Computed values

When Zn2Sn2Sb3P (C2) is calculated with r2SCAN + spin-orbit coupling (remark: The undoped crystal's own electrons and holes change the coefficient by 10 μV/K or more up to 10¹⁹ per cm³ at 600 K and up to 10¹⁹ at 900 K, and the second set's often at heavier doping and lower temperature too. Those values, of which some even have their sign reversed, hang on the gap, and on giving electrons and holes the same relaxation time. r2SCAN usually makes a gap too narrow. HSE06 gives these bands a gap of 0.55 eV), the undoped Seebeck coefficient at 300 K is -120 uV/K, the undoped Seebeck coefficient at 600 K is -98 uV/K and the undoped Seebeck coefficient at 900 K is -83 uV/K.

When MgIn2Se4 (R-3m) is calculated with r2SCAN + spin-orbit coupling (remark: The undoped crystal's own electrons and holes change the coefficient by 10 μV/K or more up to 10¹⁹ per cm³ at 900 K, and the second set's often at heavier doping and lower temperature too. Those values, of which some even have their sign reversed, hang on the gap, and on giving electrons and holes the same relaxation time. r2SCAN usually makes a gap too narrow. HSE06 gives these bands a gap of 1.17 eV), the thermopower S (undoped, a direction, 600 K) is -525 uV/K, the thermopower S (undoped, a direction, 900 K) is -350 uV/K, the intrinsic Scc(600 K) is -677 uV/K and the intrinsic Scc(900 K) is -461 uV/K.

When BiSe2 (C2/m) is calculated with r2SCAN + spin-orbit coupling (remark: The undoped crystal's own electrons and holes change the coefficient by 10 μV/K or more up to 10¹⁸ per cm³ at 600 K and up to 10¹⁹ at 900 K, and the second set's often at heavier doping and lower temperature too. Those values hang on the gap, and on giving electrons and holes the same relaxation time. r2SCAN usually makes a gap too narrow. HSE06 gives these bands a gap of 0.70 eV), the undoped Seebeck coefficient along the best-conducting direction at 300 K is -227 uV/K, the undoped Seebeck coefficient along the best-conducting direction at 600 K is -107 uV/K, the undoped Seebeck coefficient along the best-conducting direction at 900 K is -54 uV/K, the 300 K undoped thermopower along the axis of second-highest σ is 258 uV/K, the 600 K undoped thermopower along the axis of second-highest σ is 226 uV/K and the 900 K undoped thermopower along the axis of second-highest σ is 189 uV/K.

When ZrCoP (Pnma) is calculated with r2SCAN + spin-orbit coupling (remark: The undoped crystal's own electrons and holes change the coefficient by 10 μV/K or more up to 10²¹ per cm³ at 300 K, up to 10²¹ at 600 K and up to 10²¹ at 900 K, and the second set's often at heavier doping and lower temperature too. Those values, of which some even have their sign reversed, hang on the overlap, and on giving electrons and holes the same relaxation time. r2SCAN can close a real gap. HSE06 gives these bands no gap), the thermopower S (undoped, a direction, 300 K) is 37 uV/K, the thermopower S (undoped, a direction, 600 K) is 40 uV/K, the thermopower S (undoped, a direction, 900 K) is 15 uV/K, the intrinsic b-axis thermopower at 300 K is -18 uV/K, the intrinsic b-axis thermopower at 600 K is -24 uV/K and the intrinsic b-axis thermopower at 900 K is -24 uV/K.

We ran HSE06 + spin-orbit coupling on GeP3 (R-3m) and found that its undoped Seebeck coefficient at 300 K is 2 uV/K, its undoped Seebeck coefficient at 600 K is 5 uV/K and its undoped Seebeck coefficient at 900 K is 8 uV/K.

When Sr2GeTe2S2 (P2_1/m) is calculated with r2SCAN + spin-orbit coupling (remark: The undoped crystal's own electrons and holes change the coefficient by 10 μV/K or more up to 10¹⁸ per cm³ at 600 K and up to 10¹⁹ at 900 K, and the second set's often at heavier doping and lower temperature too. Those values hang on the gap, and on giving electrons and holes the same relaxation time. r2SCAN usually makes a gap too narrow. HSE06 gives these bands a gap of 0.99 eV), the thermopower S at 300 K (undoped, direction of third-highest electrical conductivity) is 283 uV/K, the thermopower S at 600 K (undoped, direction of third-highest electrical conductivity) is 142 uV/K and the thermopower S at 900 K (undoped, direction of third-highest electrical conductivity) is 94 uV/K.

When ThSe2 (Pnma) is calculated with HSE06 + spin-orbit coupling, the undoped Seebeck coefficient at 900 K is -15 uV/K.

When CaPdP2O7 (Imma) is calculated with r2SCAN + spin-orbit coupling (remark: The undoped crystal's own electrons and holes change the coefficient by 10 μV/K or more up to 10¹⁸ per cm³ at 600 K and up to 10¹⁹ at 900 K, and the second set's often at heavier doping and lower temperature too. Those values hang on the gap, and on giving electrons and holes the same relaxation time. r2SCAN usually makes a gap too narrow. HSE06 gives these bands a gap of 2.38 eV), the thermopower S (undoped, a direction, 600 K) is 652 uV/K, the thermopower S (undoped, a direction, 900 K) is 470 uV/K, the intrinsic b-axis thermopower at 600 K is -789 uV/K, the intrinsic b-axis thermopower at 900 K is -573 uV/K, the intrinsic Scc(600 K) is -763 uV/K and the intrinsic Scc(900 K) is -546 uV/K.

When TmAgSn (P63mc) is calculated with r2SCAN + spin-orbit coupling (remark: The undoped crystal's own electrons and holes change the coefficient by 10 μV/K or more up to 10²⁰ per cm³ at 300 K, up to 10²¹ at 600 K and up to 10²¹ at 900 K, and the second set's often at heavier doping and lower temperature too. Those values, of which some even have their sign reversed, hang on the overlap, and on giving electrons and holes the same relaxation time. r2SCAN can close a real gap. In the DFT code and without spin-orbit coupling, HSE06 gives these bands no gap), the thermopower S (undoped, a direction, 300 K) is -14 uV/K, the thermopower S (undoped, a direction, 600 K) is -25 uV/K, the thermopower S (undoped, a direction, 900 K) is -32 uV/K, the intrinsic Scc(300 K) is -14 uV/K, the intrinsic Scc(600 K) is -24 uV/K and the intrinsic Scc(900 K) is -28 uV/K.

We ran r2SCAN + spin-orbit coupling on Sr2Zn3O5 (Immm) (remark: The undoped crystal's own electrons and holes change the coefficient by 10 μV/K or more up to 10¹⁸ per cm³ at 900 K, and the second set's often at heavier doping and lower temperature too. Those values hang on the gap, and on giving electrons and holes the same relaxation time. r2SCAN usually makes a gap too narrow. HSE06 gives these bands a gap of 2.01 eV) and found that its undoped Seebeck coefficient at 600 K is -472 uV/K and its undoped Seebeck coefficient at 900 K is -317 uV/K.

We ran HSE06 + spin-orbit coupling on BaGe7P12 (R-3) and found that its undoped Seebeck coefficient at 900 K is 133 uV/K.

We ran HSE06 + spin-orbit coupling on ordered CdTe0.2S0.8 (I-4m2) and found that its thermopower S (undoped, a direction, 900 K) is -286 uV/K and its intrinsic Scc(900 K) is -748 uV/K.

When AgIn3P2Se2 (P-4m2) is calculated with HSE06 + spin-orbit coupling, the thermopower S (undoped, a direction, 600 K) is -561 uV/K, the thermopower S (undoped, a direction, 900 K) is -360 uV/K, the intrinsic Scc(600 K) is -689 uV/K and the intrinsic Scc(900 K) is -484 uV/K.

We ran HSE06 + spin-orbit coupling on Ag2MgSnTe4 (I-4) and found that its thermopower S (undoped, a direction, 600 K) is -376 uV/K, its thermopower S (undoped, a direction, 900 K) is -209 uV/K, its intrinsic Scc(600 K) is -274 uV/K and its intrinsic Scc(900 K) is -68 uV/K.

We ran r2SCAN + spin-orbit coupling on PdSnS3 (C2/m) (remark: The undoped crystal's own electrons and holes change the coefficient by 10 μV/K or more up to 10¹⁸ per cm³ at 900 K, and the second set's often at heavier doping and lower temperature too. Those values hang on the gap, and on giving electrons and holes the same relaxation time. r2SCAN usually makes a gap too narrow. HSE06 gives these bands a gap of 1.97 eV) and found that its undoped Seebeck coefficient along the best-conducting direction at 600 K is -646 uV/K, its undoped Seebeck coefficient along the best-conducting direction at 900 K is -486 uV/K, its 600 K undoped thermopower along the axis of second-highest σ is -580 uV/K, its 900 K undoped thermopower along the axis of second-highest σ is -456 uV/K and its thermopower S at 900 K (undoped, direction of third-highest electrical conductivity) is 99 uV/K.

We ran r2SCAN + spin-orbit coupling on CdSnSbAs (Cc) (remark: The undoped crystal's own electrons and holes change the coefficient by 10 μV/K or more up to 10¹⁹ per cm³ at 300 K, up to 10¹⁹ at 600 K and up to 10²⁰ at 900 K, and the second set's often at heavier doping and lower temperature too. Those values, of which some even have their sign reversed, hang on the gap, and on giving electrons and holes the same relaxation time. r2SCAN usually makes a gap too narrow. HSE06 gives these bands a gap of 0.09 eV) and found that its thermopower S at 300 K (undoped, direction of third-highest electrical conductivity) is -87 uV/K, its thermopower S at 600 K (undoped, direction of third-highest electrical conductivity) is -70 uV/K and its thermopower S at 900 K (undoped, direction of third-highest electrical conductivity) is -68 uV/K.

We ran r2SCAN + spin-orbit coupling on AgZn2AlTe4 (I-42m) and found that its thermopower S (undoped, a direction, 900 K) is -487 uV/K and its intrinsic Scc(900 K) is -448 uV/K.

We ran r2SCAN + spin-orbit coupling on ScAgSn (P-62m) (remark: The undoped crystal's own electrons and holes change the coefficient by 10 μV/K or more up to 10²¹ per cm³ at 300 K, up to 10²¹ at 600 K and up to 10²¹ at 900 K, and the second set's often at heavier doping and lower temperature too. Those values, of which some even have their sign reversed, hang on the overlap, and on giving electrons and holes the same relaxation time. r2SCAN can close a real gap. HSE06 gives these bands no gap) and found that its thermopower S (undoped, a direction, 300 K) is 1 uV/K, its thermopower S (undoped, a direction, 600 K) is 10 uV/K, its thermopower S (undoped, a direction, 900 K) is 24 uV/K, its intrinsic Scc(300 K) is -20 uV/K, its intrinsic Scc(600 K) is -19 uV/K and its intrinsic Scc(900 K) is -6 uV/K.

When DyAsS (Pnma) is calculated with r2SCAN + spin-orbit coupling (remark: The undoped crystal's own electrons and holes change the coefficient by 10 μV/K or more up to 10¹⁹ per cm³ at 300 K, up to 10¹⁹ at 600 K and up to 10²⁰ at 900 K, and the second set's often at heavier doping and lower temperature too. Those values, of which some even have their sign reversed, hang on the gap, and on giving electrons and holes the same relaxation time. r2SCAN usually makes a gap too narrow. In the DFT code and without spin-orbit coupling, HSE06 gives these bands a gap of 0.03 eV), the intrinsic Scc(300 K) is 43 uV/K, the intrinsic Scc(600 K) is -25 uV/K and the intrinsic Scc(900 K) is -50 uV/K.

When HgIn4As4Se (R3m) is calculated with r2SCAN + spin-orbit coupling (remark: The undoped crystal's own electrons and holes change the coefficient by 10 μV/K or more up to 10¹⁹ per cm³ at 300 K, up to 10¹⁹ at 600 K and up to 10²⁰ at 900 K, and the second set's often at heavier doping and lower temperature too. Those values, of which some even have their sign reversed, hang on the gap, and on giving electrons and holes the same relaxation time. r2SCAN can close a real gap), the thermopower S (undoped, a direction, 600 K) is -67 uV/K, the thermopower S (undoped, a direction, 900 K) is -64 uV/K, the intrinsic Scc(300 K) is -108 uV/K, the intrinsic Scc(600 K) is -110 uV/K and the intrinsic Scc(900 K) is -106 uV/K.

When RhBi2 (P-1) is calculated with r2SCAN + spin-orbit coupling (remark: The undoped crystal's own electrons and holes change the coefficient by 10 μV/K or more up to 10²¹ per cm³ at 300 K, up to 10²¹ at 600 K and up to 10²¹ at 900 K, and the second set's often at heavier doping and lower temperature too. Those values hang on the overlap, and on giving electrons and holes the same relaxation time. HSE06 gives these bands no gap), the undoped Seebeck coefficient along the best-conducting direction at 300 K is -10 uV/K, the undoped Seebeck coefficient along the best-conducting direction at 600 K is -20 uV/K, the undoped Seebeck coefficient along the best-conducting direction at 900 K is -26 uV/K, the 300 K undoped thermopower along the axis of second-highest σ is 23 uV/K, the 600 K undoped thermopower along the axis of second-highest σ is 46 uV/K and the 900 K undoped thermopower along the axis of second-highest σ is 61 uV/K.

When Ag2CdGeTeSe3 (Cm) is calculated with HSE06 + spin-orbit coupling, the undoped Seebeck coefficient at 600 K is -361 uV/K and the undoped Seebeck coefficient at 900 K is -248 uV/K.

When InSiTe (R-3m) is calculated with r2SCAN + spin-orbit coupling (remark: The undoped crystal's own electrons and holes change the coefficient by 10 μV/K or more up to 10¹⁸ per cm³ at 600 K and up to 10¹⁹ at 900 K, and the second set's often at heavier doping and lower temperature too. Those values, of which some even have their sign reversed, hang on the gap, and on giving electrons and holes the same relaxation time. r2SCAN usually makes a gap too narrow. HSE06 gives these bands a gap of 0.78 eV), the thermopower S (undoped, a direction, 300 K) is -807 uV/K, the thermopower S (undoped, a direction, 600 K) is -493 uV/K, the thermopower S (undoped, a direction, 900 K) is -376 uV/K, the intrinsic Scc(300 K) is 1030 uV/K, the intrinsic Scc(600 K) is 590 uV/K and the intrinsic Scc(900 K) is 426 uV/K.

We ran r2SCAN + spin-orbit coupling on Ba5P2O2 (Ima2) and found that its undoped Seebeck coefficient at 900 K is -577 uV/K.

We ran r2SCAN + spin-orbit coupling on BaCa2PdO5 (Immm) (remark: The undoped crystal's own electrons and holes change the coefficient by 10 μV/K or more up to 10²⁰ per cm³ at 300 K, up to 10²¹ at 600 K and up to 10²¹ at 900 K, and the second set's often at heavier doping and lower temperature too. Those values, of which some even have their sign reversed, hang on the overlap, and on giving electrons and holes the same relaxation time. r2SCAN can close a real gap. HSE06 gives these bands a gap of 1.29 eV) and found that its undoped Seebeck coefficient at 300 K is -92 uV/K, its undoped Seebeck coefficient at 600 K is -136 uV/K and its undoped Seebeck coefficient at 900 K is -134 uV/K.

We ran r2SCAN + spin-orbit coupling on Hf2ZrNi4Bi4 (I-42m) (remark: The undoped crystal's own electrons and holes change the coefficient by 10 μV/K or more up to 10¹⁸ per cm³ at 600 K and up to 10²⁰ at 900 K, and the second set's often at heavier doping and lower temperature too. Those values, of which some even have their sign reversed, hang on the gap, and on giving electrons and holes the same relaxation time. HSE06 gives these bands a gap of 0.63 eV) and found that its undoped Seebeck coefficient at 300 K is 85 uV/K, its undoped Seebeck coefficient at 600 K is -65 uV/K and its undoped Seebeck coefficient at 900 K is -124 uV/K.

We ran r2SCAN + spin-orbit coupling on ordered Ba0.5Sr0.5As3 (Cm) (remark: The undoped crystal's own electrons and holes change the coefficient by 10 μV/K or more up to 10²⁰ per cm³ at 300 K, up to 10²⁰ at 600 K and up to 10²⁰ at 900 K, and the second set's often at heavier doping and lower temperature too. Those values, of which some even have their sign reversed, hang on the overlap, and on giving electrons and holes the same relaxation time. r2SCAN can close a real gap. HSE06 gives these bands a gap of 0.03 eV) and found that its undoped Seebeck coefficient along the best-conducting direction at 300 K is 21 uV/K, its undoped Seebeck coefficient along the best-conducting direction at 600 K is 16 uV/K, its undoped Seebeck coefficient along the best-conducting direction at 900 K is 4 uV/K, its 300 K undoped thermopower along the axis of second-highest σ is 2 uV/K, its 600 K undoped thermopower along the axis of second-highest σ is 1 uV/K and its 900 K undoped thermopower along the axis of second-highest σ is 2 uV/K.

We ran r2SCAN + spin-orbit coupling on ordered Sr3Sb0.5P1.5 (P2_1/m) (remark: The undoped crystal's own electrons and holes change the coefficient by 10 μV/K or more up to 10¹⁸ per cm³ at 900 K, and the second set's often at heavier doping and lower temperature too. Those values hang on the gap, and on giving electrons and holes the same relaxation time. r2SCAN usually makes a gap too narrow. HSE06 gives these bands a gap of 1.28 eV) and found that its undoped Seebeck coefficient at 600 K is 346 uV/K and its undoped Seebeck coefficient at 900 K is 308 uV/K.

When AgCuHgSnTe4 (I-4) is calculated with r2SCAN + spin-orbit coupling (remark: The undoped crystal's own electrons and holes change the coefficient by 10 μV/K or more up to 10²⁰ per cm³ at 300 K, up to 10²⁰ at 600 K and up to 10²⁰ at 900 K, and the second set's often at heavier doping and lower temperature too. Those values, of which some even have their sign reversed, hang on the overlap, and on giving electrons and holes the same relaxation time. r2SCAN can close a real gap. HSE06 gives these bands a gap of 0.11 eV), the thermopower S (undoped, a direction, 300 K) is -16 uV/K, the thermopower S (undoped, a direction, 600 K) is -33 uV/K, the thermopower S (undoped, a direction, 900 K) is -40 uV/K, the intrinsic Scc(300 K) is -1 uV/K, the intrinsic Scc(600 K) is -12 uV/K and the intrinsic Scc(900 K) is -14 uV/K.

We ran HSE06 + spin-orbit coupling on AgInTe2 (Pna2_1) and found that its thermopower S (undoped, a direction, 600 K) is -459 uV/K, its thermopower S (undoped, a direction, 900 K) is -310 uV/K, its intrinsic b-axis thermopower at 600 K is -522 uV/K, its intrinsic b-axis thermopower at 900 K is -345 uV/K, its intrinsic Scc(600 K) is -570 uV/K and its intrinsic Scc(900 K) is -369 uV/K.

When Ba5ZrN4F2 (Amm2) is calculated with r2SCAN + spin-orbit coupling (remark: The undoped crystal's own electrons and holes change the coefficient by 10 μV/K or more up to 10¹⁸ per cm³ at 900 K, and the second set's often at heavier doping and lower temperature too. Those values hang on the gap, and on giving electrons and holes the same relaxation time. r2SCAN usually makes a gap too narrow. HSE06 gives these bands a gap of 1.81 eV), the undoped Seebeck coefficient at 900 K is -326 uV/K.

We ran HSE06 on TlSmSe2 (R-3m) and found that its intrinsic Scc(900 K) is 944 uV/K.